Calculated properties

* Cu4SnSb (space group F-43m): r2SCAN meta-GGA interband ε_2 at 0.5 eV 84, interband ε_2 at 0.75 eV 41, interband ε_2 at 1 eV 24, interband ε_2 at 1.25 eV 19, interband ε_2 at 1.5 eV 22, interband ε_2 at 2 eV 33
* Al1 Sb5 Ti10 (space group I422): r2SCAN meta-GGA average net Bader charge per Ti atom 0.94 e, average net Bader charge per Al atom -0.52 e, average net Bader charge per Sb atom -1.78 e
* N2 Y1 Zr1 (space group R-3m): r2SCAN meta-GGA average phonon frequency of the Y atoms 197 1/cm, average phonon frequency of the Zr atoms 192 1/cm, average phonon frequency of the N atoms 450 1/cm
* Ca3ZnO4 (space group P4/mmm), electrons: HSE06 + SOC (PF/τ)_max (300 K) 2.6 ×10¹⁰ W/(m K² s), (PF/τ)_max (600 K) 7.1 ×10¹⁰ W/(m K² s), (PF/τ)_max (900 K) 12 ×10¹⁰ W/(m K² s)